Calculated properties

Calculations on F₆Fr₃Zn [Fm-3m] with HSE06 hybrid DFT yield a calculated lowest direct bandgap of 0.43 eV.